Computed values

Formula  Symmetry  System  Theory  Formation energy for E_F in the middle of the band gap [eV]
CdS (cadmium(II) sulfide)  P6₃mc, hexagonal  nitrogen at the sulfur position, Wyckoff position 2b at (1/3, 2/3, 0.44), growth conditions that minimize the defect formation energy  r2SCAN+rVV10 with HSE06 band edges  3.01